Within DFT (PBE), CdHgSSe [#25] is found to have a volume of the unit cell (4 atoms) of 113.6 Å³.
CdSeTeZn [#24] was studied in Stillinger-Weber (force field), where its volume of the unit cell (16 atoms) equals 449.0 Å³.
Within r2SCAN meta-GGA, AgAlMo₅Ti [#25] is found to have a volume of the unit cell of 124.7 Å³ and a number of formula units Z of 1.
Within PET-OMAD-S (machine-learned potential), Mg₆SSe₅ [#8] is found to have a volume of the unit cell (24 atoms) of 612.4 Å³ and a volume per atom of 25.52 Å³.
Within r2SCAN meta-GGA, KPbBP2O8 [Cc] is found to have a volume of the unit cell of 722.3 Å³ and a number of formula units Z of 4.
Within DFT (PBE), Mg₂Tm Laves phase is found to have a volume of the unit cell (Z = 4) of 303.8 Å³ and a volume per atom of 25.32 Å³.
Ir₂SSi₃ [#4] was studied in HSEsol, where its volume of the unit cell (12 atoms) equals 180.4 Å³ and its volume per atom equals 15.03 Å³.
half-Heusler GeNiTi was studied in MACE-MPA-0+D3(BJ) (machine-learned potential), where its volume of the unit cell (12 atoms) equals 175.2 Å³ and its volume per atom equals 14.60 Å³.